According to r²SCAN+rVV10, WOBr4 [I4] has a frequency of the highest phonon mode of 953 cm⁻¹, a frequency of the highest longitudinal optical (LO) mode at the Γ point of 841 cm⁻¹, a first moment of the normalized phonon density of states of 188 cm⁻¹, a Debye temperature from the mean lattice vibrational frequency of 361 K, a largest phonon band gap of 376 cm⁻¹ and a zero-point vibrational energy of 35.0 meV per atom. At the r2SCAN level, CuBC4N4 [P-43m, no. 215] shows a frequency of the highest phonon mode of 2315 cm⁻¹, a first moment of the normalized phonon density of states of 620 cm⁻¹, a Debye temperature from the mean lattice vibrational frequency of 1189 K, a largest phonon band gap of 1318 cm⁻¹, a zero-point vibrational energy of 115.3 meV per atom and a constant-volume specific heat capacity at 298 K of 0.920 J g⁻¹ K⁻¹. At the r²SCAN+U level, VLi2Br4 [Cmmm, no. 65] shows a frequency of the highest phonon mode of 321 cm⁻¹, a frequency of the highest longitudinal optical (LO) mode at the Γ point of 321 cm⁻¹, a first moment of the normalized phonon density of states of 147 cm⁻¹, a Debye temperature from the mean lattice vibrational frequency of 282 K, a largest phonon band gap of 11 cm⁻¹ and a zero-point vibrational energy of 27.3 meV per atom. At the r2SCAN level, Zn3CrN4 [Pmn21] shows a frequency of the highest phonon mode of 864 cm⁻¹, a frequency of the highest longitudinal optical (LO) mode at the Γ point of 864 cm⁻¹, a first moment of the normalized phonon density of states of 386 cm⁻¹, a Debye temperature from the mean lattice vibrational frequency of 740 K, a largest phonon band gap of 118 cm⁻¹ and a zero-point vibrational energy of 71.7 meV per atom. At the r2SCAN level, CuSrF4 [I4/mcm, no. 140] shows a frequency of the highest phonon mode of 552 cm⁻¹, a frequency of the highest longitudinal optical (LO) mode at the Γ point of 552 cm⁻¹, a first moment of the normalized phonon density of states of 246 cm⁻¹, a Debye temperature from the mean lattice vibrational frequency of 472 K, a largest phonon band gap of 62 cm⁻¹ and a zero-point vibrational energy of 45.8 meV per atom. At the r²SCAN+rVV10 level, SrCa4Se5 [C2/m] shows a frequency of the highest phonon mode of 260 cm⁻¹, a frequency of the highest longitudinal optical (LO) mode at the Γ point of 260 cm⁻¹, a first moment of the normalized phonon density of states of 147 cm⁻¹, a Debye temperature from the mean lattice vibrational frequency of 282 K, a largest phonon band gap of 0 cm⁻¹ and a zero-point vibrational energy of 27.4 meV per atom. At the r2SCAN level, RuAsP [P2/m] shows a frequency of the highest phonon mode of 444 cm⁻¹, a first moment of the normalized phonon density of states of 253 cm⁻¹, a Debye temperature from the mean lattice vibrational frequency of 486 K, a largest phonon band gap of 0 cm⁻¹, a zero-point vibrational energy of 47.1 meV per atom and a constant-volume specific heat capacity at 298 K of 0.317 J g⁻¹ K⁻¹. According to r2SCAN, PbCs [I41/acd, no. 142] has a frequency of the highest phonon mode of 133 cm⁻¹, a first moment of the normalized phonon density of states of 53 cm⁻¹, a Debye temperature from the mean lattice vibrational frequency of 102 K, a largest phonon band gap of 36 cm⁻¹, a zero-point vibrational energy of 9.9 meV per atom and a constant-volume specific heat capacity at 298 K of 0.146 J g⁻¹ K⁻¹.